* Nb3Ga2 on ZnTe(110): r²SCAN with HSE06 band edges (remark: this method failed its lab check) Schottky barrier height for electrons 1.14 eV, Schottky barrier height for holes 0.82 eV
* Fe2CoAl8 (C2/m, #12): r²SCAN PDOS(EF) of iron 3d orbitals per eV per atom of Fe 0.68, PDOS(EF) of cobalt 3d orbitals per eV per atom of Co 0.55, PDOS(EF) of aluminum 3p orbitals per eV per atom of Al 0.16